Calculated properties

According to r²SCAN, Cm(CN2)F (space group Cmcm) has an electron effective mass along the b axis of 1.2 m_e, an electron effective mass along c of 1.2 m_e and a me* along a of 2.4 m_e.
At the r²SCAN+rVV10 level, C30H28CuN8O6S2 (space group P-1) shows a me* (16° from [110]) of 16 m_e.
According to r²SCAN+U, CuMnSbO6 (space group P4_2nm) has an electron effective mass in the ab plane of 3.3 m_e and an electron effective mass along c of 3.7 m_e.
At the r²SCAN+rVV10 level, barium titanium phosphide (Ba4TiP4) (space group P4_2/nmc) shows an electron effective mass in the ab plane of 0.76 m_e and an electron effective mass along c of 0.60 m_e.
According to r²SCAN+rVV10, calcium actinium uranium sulfide (Ca2AcUS6) (space group R3) has an electron effective mass in the ab plane of 9.0 m_e.
At the r²SCAN level, YbReSi2O7 (space group C2) shows an electron effective mass along the b axis of 7.5 m_e and a me* along a of 13 m_e.
At the r²SCAN+U level, barium praseodymium tungsten oxide (Ba2PrWO6) (space group C2/m) shows a CB effective mass me* at 3° from the a* direction of 0.54 m_e, an effective mass of electrons at an angle of 3° to the crystallographic c axis of 1.1 m_e and an electron effective mass along the b axis of 1.1 m_e.
According to r²SCAN, zinc aluminum fluoride (ZnAlF5) (space group Immm) has a me* along a of 0.54 m_e, an electron effective mass along c of 0.59 m_e and an electron effective mass along the b axis of 0.61 m_e.